Simulation summary

[r²SCAN] MnPt₈ [I4/mmm, no. 139], (301) surface, terminated by MnPt₈ over MnPt₈: outward relaxation of surface Pt atoms relative to the slab center = -0.01 angstrom, outward relaxation of surface Mn atoms relative to the slab center = 0.06 angstrom
[r²SCAN] CaBi₃O₆ [R-3, no. 148], (12-32) surface, terminated by Bi over Bi and O: outward relaxation of surface Bi atoms relative to the slab center = -0.11 angstrom
[r²SCAN] NaAl₅Ti₂O₁₂ [Pbam, no. 55], (100) surface, terminated by O over Ti, Al and 2 O: outward relaxation of surface O atoms relative to the slab center = 0.21 angstrom
[r²SCAN] UAsP [P4/nmm, no. 129], (100) surface, terminated by UAsP over UAsP: outward relaxation of surface As atoms relative to the slab center = -0.02 angstrom, outward relaxation of surface P atoms relative to the slab center = -0.03 angstrom, outward relaxation of surface U atoms relative to the slab center = -0.24 angstrom
[r²SCAN] takedaite (tricalcium diborate), (0001) surface, terminated by BO₃ over 3 Ca: outward relaxation of surface O atoms relative to the slab center = -0.12 angstrom, outward relaxation of surface B atoms relative to the slab center = -0.10 angstrom
[r²SCAN] Sr₂LaPt [P4/nmm, no. 129], (100) surface, terminated by Sr₂LaPt over Sr₂LaPt: outward relaxation of surface Sr atoms relative to the slab center = 0.00 angstrom, outward relaxation of surface La atoms relative to the slab center = -0.19 angstrom, outward relaxation of surface Pt atoms relative to the slab center = -0.13 angstrom
[r²SCAN] ScTi₄N₅ [Immm, no. 71], (011) surface, terminated by half a layer of Sc over N: outward relaxation of surface Sc atoms relative to the slab center = 0.03 angstrom
[r²SCAN] ScPdGa₂ [Cmcm, no. 63], (001) surface, terminated by Ga over ScPd: outward relaxation of surface Ga atoms relative to the slab center = -0.24 angstrom
[r²SCAN] Y₃CuAl₃ [C2/m, no. 12], (010) surface, terminated by Y₃CuAl₃ over Y₃CuAl₃: outward relaxation of surface Y atoms relative to the slab center = -0.05 angstrom, outward relaxation of surface Cu atoms relative to the slab center = -0.25 angstrom
[r²SCAN] CoIn₂ [P-1, no. 2], (11-1) surface, terminated by In over Co: outward relaxation of surface In atoms relative to the slab center = 0.07 angstrom
[r2SCAN+rVV10] Ni₂RhTe₆ [P-31m, no. 162], (0001) surface, terminated by 3 Te over Ni₂Rh: outward relaxation of surface Te atoms relative to the slab center = 0.05 angstrom
[r²SCAN] K₄B₁₀O₁₅(OH)₄ [C2/c, no. 15], (100) surface, terminated by H over half a layer of O, B, K, half a layer of O, O and O: outward relaxation of surface H atoms relative to the slab center = 0.18 angstrom